First-principles data

crystal	space group	system	method	remark	trap level E_t − E_v (+/0) [eV]	trap depth E_c − E_t (+/0) [eV]
orthorhombic Ba2ZnSb2	Ibam	Ba-site Tb (Tb_{Ba})	r2SCAN+rVV10 with HSE06 band edges	4f levels left out	0.77	0.03